Simulation summary

With r2SCAN, we obtain for KH₄F₅ (No. 88) a vibrational entropy (50 K) of 33 J/(mol K), a vibrational entropy (100 K) of 89 J/(mol K), a vibrational entropy (200 K) of 170 J/(mol K), a vibrational entropy (298 K) of 229 J/(mol K), a vibrational entropy (600 K) of 352 J/(mol K) and a vibrational entropy (1000 K) of 456 J/(mol K).
Calculations on Rh₄NiLa₂Ge₃ (No. 115) with r2SCAN yield an energy above hull of 38 meV/atom, a cohesive energy of 5.42 eV/atom, a states at Fermi level of 0.56 per eV per atom, an unenhanced Sommerfeld coefficient of 13.2 mJ/(mol K²) and a density of 8.82 g/cm³.
Calculations on LaPt5Al2 (Immm) with r2SCAN yield an energy above hull of 89 meV/atom, a cohesive energy of 5.96 eV/atom, a states at Fermi level of 0.45 per eV per atom, an unenhanced Sommerfeld coefficient of 8.48 mJ/(mol K²), a density of 13.81 g/cm³ and a formation energy with spin-orbit coupling of -0.982 eV/atom.
With r2SCAN, we obtain for Cu₅Zn₈ with 2/10 of the Cu sublattice occupied by Fe a volume change on forming from the elements of -2.49 %, a heat of formation of -0.0558 eV/atom and an energy above competing phases of 0.045 eV/atom.
Calculations on AuPdSc (No. 63) with r2SCAN yield an energy above hull of 85 meV/atom, a cohesive energy of 4.66 eV/atom, a states at Fermi level of 0.55 per eV per atom, an unenhanced Sommerfeld coefficient of 3.87 mJ/(mol K²), a density of 10.86 g/cm³ and a formation energy with spin-orbit coupling of -0.828 eV/atom.
With r²SCAN+rVV10, we obtain for Rb2S2 (P-62m) a vibrational entropy (50 K) of 32.0 J/(mol K), a vibrational entropy (100 K) of 76.4 J/(mol K), a vibrational entropy (200 K) of 134.4 J/(mol K), a vibrational entropy (298 K) of 171.6 J/(mol K), a vibrational entropy (600 K) of 239.6 J/(mol K) and a vibrational entropy (1000 K) of 290.0 J/(mol K).
With r2SCAN, we obtain for amorphous Co83B12Cr5 (remark: a learned potential made the glass; some cells are partly ordered) a vibrational entropy at 300 K of 3.25 k_B per atom and a zero-point energy of 43.3 meV/atom.
Calculations on CuAsS₄ (No. 12) with PBEsol+DMFT yield an electronic heat capacity coefficient γ of 3.588 mJ/(mol K²).
With r2SCAN, we obtain for NbGd₃O₇ (No. 62) an isochoric heat capacity (50 K) of 44 J/(mol K), an isochoric heat capacity (100 K) of 103 J/(mol K), an isochoric heat capacity (200 K) of 183 J/(mol K), an isochoric heat capacity (298 K) of 221 J/(mol K), an isochoric heat capacity (600 K) of 258 J/(mol K) and an isochoric heat capacity (1000 K) of 268 J/(mol K).
With PBEsol+DMFT, we obtain for Al₃CuCo₂ (No. 156) an electronic heat capacity coefficient γ of 55.134 mJ/(mol K²).
Calculations on MgTi3C (Pm-3m) with r2SCAN yield an energy above hull of 66 meV/atom, a cohesive energy of 5.06 eV/atom, a states at Fermi level of 0.56 per eV per atom, an unenhanced Sommerfeld coefficient of 6.65 mJ/(mol K²) and a density of 3.90 g/cm³.
Calculations on amorphous Ge₀.₂₅Si₀.₃₂Se₀.₄₃ with r²SCAN+rVV10 (remark: a learned potential made the glass) yield a vibrational entropy at 300 K of 3.96 k_B per atom and a zero-point energy of 38.8 meV/atom.
Calculations on MnNb₂Ta₂ (No. 69) with PBEsol+DMFT yield an electronic heat capacity coefficient γ of 10.725 mJ/(mol K²).
Calculations on Pt₂Ni₅Fe₂ (No. 12) with r2SCAN yield an energy above hull of 128 meV/atom, a cohesive energy of 4.97 eV/atom, a states at Fermi level of 0.75 per eV per atom, an unenhanced Sommerfeld coefficient of 15.93 mJ/(mol K²), a density of 12.09 g/cm³ and a formation energy with spin-orbit coupling of -0.084 eV/atom.
Calculations on Ag₃Sn with 2/18 of the Ag sublattice occupied by Zn and 3/6 of the Sn sublattice by Al with r2SCAN yield a volume change on forming from the elements of -3.43 %, a heat of formation of -0.0140 eV/atom and an energy above competing phases of 0.0038 eV/atom.
With r2SCAN, we obtain for GaCu₅Pd₆ (No. 65) an energy above hull of 0.0 meV/atom, a cohesive energy of 4.19 eV/atom, a states at Fermi level of 0.23 per eV per atom, an unenhanced Sommerfeld coefficient of 6.6 mJ/(mol K²) and a density of 10.64 g/cm³.